orthorhombic B2CsO6Ta (Pmn21, #31) by PBEsol, harmonic → ratio of the lowest phonon gap's upper edge to its lower (1 if there is no gap) by PBEsol 1.31, zero-point energy by PBEsol 91.4 meV per atom, vibrational entropy at 298 K by PBEsol 212 J/(mol K)
orthorhombic Ga3GdNiZn (Cmcm, #63) by PBEsol, harmonic → ratio of the lowest phonon gap's upper edge to its lower (1 if there is no gap) by PBEsol 1, zero-point energy by PBEsol 27.4 meV per atom, vibrational entropy at 298 K by PBEsol 218.4 J/(mol K)
cubic BiPd6Pm (Fm-3m, #225) by PBEsol, harmonic → ratio of the lowest phonon gap's upper edge to its lower (1 if there is no gap) by PBEsol 1, zero-point energy by PBEsol 20.9 meV per atom, vibrational entropy at 298 K by PBEsol 337.6 J/(mol K), harmonic heat capacity at 298 K by PBEsol 194.4 J/(mol K)
KTlI2 (P4/mmm), element: Tl by PBEsol, harmonic → ratio of the lowest phonon gap's upper edge to its lower (1 if there is no gap) by PBEsol 1, zero-point energy by PBEsol 10.7 meV per atom, vibrational entropy at 298 K by PBEsol 240.0 J/(mol K), harmonic heat capacity at 298 K by PBEsol 99.2 J/(mol K), mean frequency of Tl's vibrations by PBEsol 32 cm⁻¹, root-mean-square displacement of Tl along one axis at 298 K by PBEsol 0.228 Å